Computed values

| Crystal | Symmetry | Method | Remark | Net moment [μB per formula unit] |
|---|---|---|---|---|
| CsRhGe | P4/nmm | r2SCAN+rVV10 | - | 0.00 |
| ScOF | Pca2$_1$ | r²SCAN | - | 0.00 |
| Ca3Ni6RuB2 | R-3m | r²SCAN | - | 0.00 |
| YPdAu | I4mm | r²SCAN | - | 0.00 |
| antifluorite Rh$_2$As | - | r²SCAN | - | 0.00 |
| CoCu | P3m1 | r²SCAN | - | 1.78 |
| ScBiO$_4$ | I$\bar{4}$m2 | HSE | - | 0.00 |
| BeCd$_2$Si$_2$O$_7$ | P$\bar{4}$2$_1$m | r²SCAN | - | 0.00 |
| SnGa$_6$IO$_{13}$F$_3$ | Cm | optB86b-vdW | - | 0.00 |
| MnMg$_4$Ca | P$\bar{6}$m2 | GGA-PBEsol | another spin order may be lower | 3.92 |
| CuNiSnS4 | Imma | r²SCAN | - | 1.00 |
| Sc$_6$LaS$_8$ | R$\bar{3}$ | GGA-PBE | - | 0.83 |
| CuPt$_4$ | I4/m | r²SCAN | - | 0.00 |
| SnNiBa | Pnma | r²SCAN | - | 0.00 |
| Fe8Ni3Si5 | Pm-3m | GGA-PBE | another spin order may be lower | 6.82 |
| Fe5Sc3O12 | P1 | GGA-PBE | - | 15.0 |
| D03 Mg$_3$La | - | r²SCAN | - | 0.00 |
| Ni$_3$GeTe$_2$ | P6$_3$/mmc | GGA-PBEsol | - | 0.00 |
| MnFe3Pd | I4mm | vdW-DF-C09 | another spin order may be lower | 10.74 |
| V$_2$CoS$_4$ | C2/m | r²SCAN | - | 1.00 |
| AgRb$_2$SbI$_6$ | P$\bar{3}$ | r2SCAN+rVV10 | - | 0.00 |
| GeO2 | I-42d | r2SCAN+rVV10 | - | 0.00 |
| Zn$_3$Pt$_2$Ce | P6/mmm | GGA-PBEsol | doubtful; another spin order may be lower | 0.58 |
| Mn$_2$BiLaO$_6$ | Pmn2$_1$ | GGA-PBE | - | 8.0 |
| ZnCd$_3$Ti$_4$B$_7$ | Cmcm | r²SCAN | - | 0.00 |
| MnNa$_2$RbO$_4$ | I$\bar{4}$ | DD-r2SCANH | another spin order may be lower | 2.0 |
| L12 Pt$_3$Cr | - | RPBE | - | 2.7 |
| Mg2BeCl6 | C2 | r2SCAN+rVV10 | - | 0.00 |
| PtAgBr$_2$F$_4$ | C2/m | r²SCAN | - | 0.00 |
| Fe3Co3Pd2 | Fmmm | r²SCAN | doubtful: it relaxed to a cell whose proportions differ from the given one's by over 8%; another spin order may be lower | 15.31 |
| Bi$_2$Mn$_2$Ba | P$\bar{3}$m1 | r2SCAN+SOC | not the ground state | 9.88 |
| Cs3FeF6 | Fm-3m | PBE+U | other calculations of this phase find no net moment | 5.0 |